Simulation summary

a-Hf0.7Sr0.3O1.03N0.44 deposited on gallium nitride by DFT (r2SCAN) (remark: a learned potential made the glass) => gate insulator density ρ_ins 7.419 g/cm³, gate dielectric optical permittivity ε_opt 4.256
a-Ca0.6Ti0.4O1.4 deposited on 4H-SiC by DFT (r2SCAN) (remark: a learned potential made the glass) => gate insulator density ρ_ins 3.073 g/cm³, gate dielectric optical permittivity ε_opt 3.454
a-Sc2Ti2O7 deposited on 4H-SiC by DFT (r2SCAN) (remark: a learned potential made the glass) => gate insulator density ρ_ins 3.44 g/cm³, gate dielectric optical permittivity ε_opt 4.30
a-Ga0.9Ti0.1O1.13N0.28 deposited on germanium by DFT (r2SCAN) (remark: a learned potential made the glass; this method failed its lab check) => gate insulator density ρ_ins 4.948 g/cm³, gate dielectric optical permittivity ε_opt 4.007
amorphous Ta0.8Dy0.2O2.3 on 4H-SiC by DFT (r2SCAN) (remark: a learned potential made the glass) => gate insulator density ρ_ins 7.283 g/cm³, gate dielectric optical permittivity ε_opt 3.947
a-NdO0.91N0.39 deposited on 4H-SiC by DFT (r2SCAN) (remark: a learned potential made the glass) => gate insulator density ρ_ins 6.301 g/cm³, gate dielectric optical permittivity ε_opt 5.046
a-La0.9Zn0.1O1.45 deposited on Ga2AsP by DFT (r2SCAN) (remark: a learned potential made the glass; this method failed its lab check) => gate insulator density ρ_ins 6.048 g/cm³, gate dielectric optical permittivity ε_opt 4.173
a-Sn0.8Hf0.2O2 deposited on 4H-SiC by DFT (r2SCAN) (remark: a learned potential made the glass) => gate insulator density ρ_ins 6.686 g/cm³, gate dielectric optical permittivity ε_opt 3.989
a-Mg0.9Ge0.1O0.67N0.29 deposited on 4H-SiC by DFT (r2SCAN) (remark: a learned potential made the glass) => gate insulator density ρ_ins 3.071 g/cm³, gate dielectric optical permittivity ε_opt 3.488
amorphous Y0.9Si0.1O1.33N0.15 on GaN by DFT (r2SCAN) (remark: a learned potential made the glass) => gate insulator density ρ_ins 4.709 g/cm³, gate dielectric optical permittivity ε_opt 3.823